{"compound": "rhombohedral Pb4Se8Ta5Te2", "space_group": "R3m, #160", "method": "r2SCAN+rVV10", "unit cell volume (hexagonal axes) [Å³]": 1408, "number of formula units Z": 3}
{"compound": "monoclinic AgO2Sb", "space_group": "C2/m, #12", "method": "SevenNet-0 (machine-learned potential)", "unit cell volume (16 atoms) [Å³]": 290.5, "volume per atom [Å³]": 18.16}
{"compound": "UCu2As2", "space_group": "P-3m1", "method": "r2SCAN meta-GGA", "unit cell volume [Å³]": 93.74, "number of atoms in the cell": 5}
{"compound": "orthorhombic F4HgSr", "space_group": "Cmcm, #63", "method": "MACE-MPA-0 (machine-learned potential)", "unit cell volume [Å³]": 467.7, "number of formula units Z": 4}